Formula; Symmetry; Theory; Volume at 300 K with vibrations by r2SCAN [Å³ per atom]
cubic CoNiBeSi; No. 216; r2SCAN, at 300 K with vibrations; 9.83
orthorhombic BaNi₂P₄; -; r2SCAN, at 300 K with vibrations; 17.75
orthorhombic CaSiP₂; No. 19; r2SCAN, at 300 K with vibrations; 21.69